{"compound": "Mg2Ga2Ti2O9", "space_group": "P-3c1, no. 165", "system": "no spin", "method": "r²SCAN+U+rVV10", "average volume per atom [A^3/atom]": 10.1}
{"compound": "Sc0.5Mn0.5Se", "space_group": "Fm-3m", "system": "random alloy", "method": "DFT-r2SCAN", "average volume per atom [A^3/atom]": 20.2}
{"compound": "Nb2.25Ta0.75B4", "space_group": "Immm", "system": "random alloy", "method": "DFT-r2SCAN", "average volume per atom [A^3/atom]": 10.4}
{"compound": "MnSc7Br12", "space_group": "R-3, no. 148", "method": "r²SCAN+rVV10", "average volume per atom [A^3/atom]": 26.2}
{"compound": "LaAg2F6", "space_group": "C2/m, no. 12", "method": "DFT-r2SCAN", "average volume per atom [A^3/atom]": 14.8}
{"compound": "Mn4Zn3GaGe4", "space_group": "Amm2, no. 38", "method": "DFT-r2SCAN", "average volume per atom [A^3/atom]": 14.9}
{"compound": "TaZnGaAl", "space_group": "I-4m2", "method": "DFT-r2SCAN", "average volume per atom [A^3/atom]": 15.4}
{"compound": "MoRu5", "space_group": "Cmmm, no. 65", "method": "DFT-PBEsol", "average volume per atom [A^3/atom]": 13.7}